Computed values

zinc-blende SiGe [F-43m], +2.4% uniaxial strain along [001]; MS2; volume: 21.6 Å³ per atom